Calculated properties

Within r²SCAN+rVV10, C8H8ClIO [P21/c] is found to have a formation energy relative to the convex hull of 186 meV/atom, a crystal binding energy relative to isolated atoms of 4.68 eV per atom, a density of 2.19 g/cc and a formation energy per atom including spin-orbit coupling of -0.153 eV per atom. Within r2SCAN meta-GGA, Ba2SrCrN4 [Pmmn] is found to have a formation energy relative to the convex hull of 91 meV/atom, a crystal binding energy relative to isolated atoms of 4.52 eV per atom and a density of 5.32 g/cc. monoclinic SrSeO₃ (strontium selenite) [#11] was studied in r2SCAN meta-GGA, where its formation energy relative to the convex hull equals 0.0 meV/atom, its crystal binding energy relative to isolated atoms equals 4.62 eV per atom and its density equals 4.65 g/cc. Within r²SCAN+rVV10, cubic K₃SeF [#221] is found to have a formation energy relative to the convex hull of 0.0 meV/atom, a crystal binding energy relative to isolated atoms of 3.25 eV per atom and a density of 2.77 g/cc. monoclinic BaPu(PO₄)₂ [#12] was studied in r²SCAN+U, where its formation energy relative to the convex hull equals 55 meV/atom and its density equals 5.15 g/cc. tetragonal Rb₂MoBr₂F₄ [#139] was studied in r²SCAN+U+rVV10, where its formation energy relative to the convex hull equals 0.0 meV/atom and its density equals 3.66 g/cc. Within r2SCAN meta-GGA, triclinic Ba₃Al₃N₅ [#2] is found to have a formation energy relative to the convex hull of 42 meV/atom, a crystal binding energy relative to isolated atoms of 4.89 eV per atom and a density of 5.24 g/cc. Within r2SCAN meta-GGA, Cs2TcO4 [Pnma] is found to have a formation energy relative to the convex hull of 0.0 meV/atom, a crystal binding energy relative to isolated atoms of 4.58 eV per atom and a density of 4.45 g/cc. monoclinic Mg₃FeSi₂O₈ [#14] was studied in r²SCAN+U, where its formation energy relative to the convex hull equals 2 meV/atom and its density equals 3.53 g/cc. Within r²SCAN+U, monoclinic Cs₂CoTeO₆ [#12] is found to have a formation energy relative to the convex hull of 41 meV/atom, a density of 4.95 g/cc and a formation energy per atom including spin-orbit coupling of -1.388 eV per atom. Within r2SCAN meta-GGA, tetragonal Fr₂TlNbO₄ [#82] is found to have a formation energy relative to the convex hull of 46 meV/atom, a density of 6.67 g/cc and a formation energy per atom including spin-orbit coupling of -2.056 eV per atom. tetragonal LiAmF₄ [#88] was studied in r2SCAN meta-GGA, where its formation energy relative to the convex hull equals 19 meV/atom, its crystal binding energy relative to isolated atoms equals 4.96 eV per atom, its density equals 6.91 g/cc and its formation energy per atom including spin-orbit coupling equals -3.742 eV per atom. Within r2SCAN meta-GGA, orthorhombic CaSe₂O₅ (calcium diselenite) [#60] is found to have a formation energy relative to the convex hull of 13 meV/atom, a crystal binding energy relative to isolated atoms of 4.23 eV per atom and a density of 3.53 g/cc. Within r2SCAN meta-GGA, BaTaAsO6 [P312] is found to have a formation energy relative to the convex hull of 70 meV/atom, a crystal binding energy relative to isolated atoms of 5.86 eV per atom, a density of 6.14 g/cc and a formation energy per atom including spin-orbit coupling of -2.537 eV per atom. monoclinic C₁₂H₁₄Cl₂N₂Sn [#14] was studied in r²SCAN+rVV10, where its formation energy relative to the convex hull equals 188 meV/atom, its crystal binding energy relative to isolated atoms equals 4.69 eV per atom, its density equals 1.87 g/cc and its formation energy per atom including spin-orbit coupling equals -0.147 eV per atom. orthorhombic KYCdTe₃ [#63] was studied in r²SCAN+rVV10, where its formation energy relative to the convex hull equals 23 meV/atom, its crystal binding energy relative to isolated atoms equals 3.61 eV per atom, its density equals 5.11 g/cc and its formation energy per atom including spin-orbit coupling equals -1.252 eV per atom. BaCa2(PO4)2 [R-3] was studied in r2SCAN meta-GGA, where its formation energy relative to the convex hull equals 40 meV/atom, its crystal binding energy relative to isolated atoms equals 5.85 eV per atom and its density equals 4.15 g/cc. Within r²SCAN+rVV10, monoclinic C₁₂H₁₈CuN₄O₄ [#4] is found to have a formation energy relative to the convex hull of 167 meV/atom, a crystal binding energy relative to isolated atoms of 4.64 eV per atom and a density of 1.75 g/cc. Within r²SCAN+rVV10, triclinic C₁₁H₁₁N₃O₄ [#2] is found to have a formation energy relative to the convex hull of 226 meV/atom, a crystal binding energy relative to isolated atoms of 5.00 eV per atom and a density of 1.65 g/cc. rhombohedral CsTl₂LaBr₆ [#146] was studied in r²SCAN+rVV10, where its formation energy relative to the convex hull equals 84 meV/atom, its crystal binding energy relative to isolated atoms equals 3.52 eV per atom, its density equals 4.68 g/cc and its formation energy per atom including spin-orbit coupling equals -1.620 eV per atom. Within r2SCAN meta-GGA, Cs2ZnZr2F12·6H2O [P21/c] is found to have a formation energy relative to the convex hull of 0.0 meV/atom, a crystal binding energy relative to isolated atoms of 4.30 eV per atom and a density of 3.30 g/cc. Within r2SCAN meta-GGA, orthorhombic La₃AsO₇ [#63] is found to have a formation energy relative to the convex hull of 127 meV/atom, a crystal binding energy relative to isolated atoms of 6.14 eV per atom and a density of 6.28 g/cc. orthorhombic CaMg₁₄NiO₁₆ [#47] was studied in r²SCAN+U, where its formation energy relative to the convex hull equals 37 meV/atom and its density equals 3.75 g/cc. monoclinic EuY₂F₈ [#8] was studied in r2SCAN meta-GGA, where its formation energy relative to the convex hull equals 13 meV/atom, its crystal binding energy relative to isolated atoms equals 5.96 eV per atom and its density equals 5.48 g/cc.